First-principles data

Calculations on HgCd2SeS2 [Cmc21, #36] with r2SCAN+rVV10 yield a spontaneous polarisation of 51.8 μC/cm², a switching barrier upper bound of 90.9 meV/atom, a polar well depth upper bound of 90.9 meV/atom, an ideal switching field upper bound of 22.6 MV/cm and a non-polar reference's energy above the crystal of 90.9 meV/atom.
With r2SCAN+rVV10, we obtain for β-K2SO4-type rubidium tetrabromozincate a spontaneous polarisation of 0.0 μC/cm².